When a film of Ni3B(011) [Pnma] on ZnS(110) [F-43m] is calculated with r2SCAN+rVV10, the smallest cross-interface atomic separation is 2.14 Å and the interfacial dipole is -0.0330 eV.

When Sc2Zn6Ge3 (P-62m) is calculated with DFT-r2SCAN, the V/N is 16.8 Å^3/atom.